Simulation summary

Compound  Symmetry  System  measured  Functional  Remark  Result
Ca₃Ta₃WN₈  #166  -  -  r²SCAN  -  volume-normalised absorption cross-section of a small spherical particle in water over 400–700 nm 11 μm²/μm³; volume-normalised absorption cross-section of a small spherical particle in water over 700–1350 nm 19 μm²/μm³
Li₁₀PbSi₂O₁₀  #12  -  -  r²SCAN  -  E_hull 2 meV per atom; cohesion energy 4.81 eV per atom; mass per unit volume 3.61 g/cm3; ΔE_f with SOC -2.354 eV per atom
Ba3Ga2Si2  Immm  -  -  r²SCAN  -  unscreened Drude plasma frequency ħω_p 2.19 eV; unscreened plasma energy (minimum over polarisation directions) 0.74 eV; ħω of the lowest plasmon 10.65 eV; α_s (opaque sample) 59 %; daylight transmittance of a 10 nm film 33 %; bandwidth of hyperbolic dispersion 0.29 eV
KAlO2  I-42d  -  KAlO2 (cubic, Fd-3m): refractive index = 1.603 (single crystal, at 589 nm)  r2SCAN+D3(BJ)  -  average electronic part of the relative permittivity 2.592; directionally averaged long-wavelength refractive index 1.610; Δn (n_e − n_o) -0.007
LaMnNiC₂  #119  -  -  r²SCAN  -  density of states at the Fermi level 0.41 per eV per atom
MgAs₂  #12  -  -  r2SCAN+rVV10  -  middle principal plasma frequency normalised by the highest 0.41; planar-surface α_s 40 %; daylight transmittance at a film thickness of 200 nm 0.00 %; −ε_1/ε_2 at 555 nm 0.00; optical reflectivity at a wavelength of 555 nm 60 %; absolute reflectance anisotropy between polarizations at 555 nm 51 points
V₄W₅Cr  #123  -  -  r²SCAN  -  density of states at the Fermi energy including spin-orbit interaction 0.57 per eV per atom; cohesive energy with SOC 6.04 eV per atom
P43212 Cu2S(102) on Fd-3m Ge(111), fit 2  -  -  -  r2SCAN+rVV10  -  interface separation energy 1.19 J m⁻²; shortest interatomic distance across the interface 2.37 angstrom; interface dipole barrier -0.0517 eV
FeRuCo₈Cu₆  #69  -  -  SOGGA  -  magnetization M 1.05 μ_B/atom
Pd₅Bi₂(201̄) surface  #12  -  -  RPBE  -  ΔE_H (RPBE) -0.33 eV; ΔE_O (RPBE) 1.92 eV; RPBE adsorption energy of H relative to that of O -2.25 eV
Ga2TeSe4  I4/m  -  -  r2SCAN+rVV10  without LO-TO splitting  top zone-centre optical mode 289 cm^-1
LaOs₂Ga₂C  #123  -  -  PET-OMAD-S (machine-learned potential)  -  Voigt–Reuss–Hill shear modulus 87.57 GPa; polycrystalline Young's modulus (Hill) 222.9 GPa; single-crystal elastic constant C11 350.8 GPa; single-crystal elastic constant C12 114.9 GPa; single-crystal elastic constant C13 82.30 GPa; single-crystal elastic constant C33 241.8 GPa
TiP₂O₆F₂  #147  -  -  r2SCAN+rVV10  -  shear modulus G 27.7 GPa; modulus of elasticity in tension 63.9 GPa; Poisson ratio (ν) 0.16; mass per unit volume 2.89 g/cm3; bulk modulus (K) 28.4 GPa; universal anisotropy 3.7
γ0-lithium magnesium orthosilicate  -  -  -  r²SCAN  -  V_zz(Mg) 1.18 ×10²¹ V/m²; η_Q(Mg) 0.53; modulus of the magnesium nuclear quadrupole coupling e²Qq/h 5.68 MHz; maximum magnesium nuclear quadrupole resonance (NQR) frequency 1.62 MHz; V_zz(Si) -0.46 ×10²¹ V/m²; η_Q(Si) 0.53
Ba₄HfP₄  #218  -  -  r2SCAN+rVV10  -  bulk/shear modulus ratio 2.36; longitudinal sound velocity 3.83 km/s; transverse speed of sound 1.99 km/s; average sound speed v_avg 2.23 km/s; Debye temperature (Θ_D) 207 K; minimal lattice thermal conductivity (k_min) 0.42 W m⁻¹ K⁻¹
Pm₂O₃ (promethium sesquioxide)  #206  -  -  r²SCAN  -  average QTAIM atomic volume of Pm 17.0 Å3; average QTAIM atomic volume of O 16.6 Å3
NbRu₅Al₄  #123  -  -  LDA  -  formation energy from the elements -0.58 eV per atom
TaRhB3  Cmcm  -  -  r²SCAN  -  mean imaginary dielectric constant ε₂ due to interband transitions at wavelengths of 800 to 2500 nm 36
CdZnTe₂  #160  -  -  r2SCAN+rVV10  -  calculated minimum direct band gap 1.262 eV
Cu₅Mn₂O₂(PO₄)₄  #5  -  -  r2SCAN+U  -  conduction-band density-of-states effective mass 8.2 m_e; conduction band effective density of states N_c at room temperature 5.8e+20 cm^-3; gap to the next-higher conduction band in the same spin channel 0.72 eV; effective mass of holes 2.0 m_e; m*_DOS,h 6.8 m_e; hole effective density of states (Nv) at room temperature 4.5e+20 cm^-3
TiZn₆  #166  -  -  r²SCAN  metallic, and in good metals electrons carry most of the heat  bulk/shear modulus ratio 2.13; longitudinal sound velocity 4.72 km/s; transverse speed of sound 2.53 km/s; average sound speed v_avg 2.83 km/s; Debye temperature (Θ_D) 341 K; minimal lattice thermal conductivity (k_min) 0.89 W m⁻¹ K⁻¹
CsKCN₂  #8  -  -  r²SCAN  -  effective mass of electrons at an angle of 12° to the normal of the ab plane 0.57 m_e; electron effective mass at 12° from the a axis 0.63 m_e; m_e*[010] 0.68 m_e
CuAgAlFeS₄  #82  1 + 1 superlattice  -  PBEsol+DMFT  not the ground state  largest long-lived d-shell local moment in the paramagnetic state 3.237 Bohr magnetons; instantaneous d-shell moment (maximum over sites) 3.341 Bohr magnetons
CuGaTeS  #9  p-type transport  -  HSE06 with spin–orbit coupling  -  thermoelectric power (TEP) at room temperature with doping of 1e+18 per cubic centimetre 410 μV/K; thermoelectric power (TEP) at room temperature with doping of 1e+19 per cubic centimetre 228 μV/K; thermoelectric power (TEP) at room temperature with doping of 1e+20 per cubic centimetre 114 μV/K; thermoelectric power (TEP) at room temperature with doping of 1e+21 per cubic centimetre 55 μV/K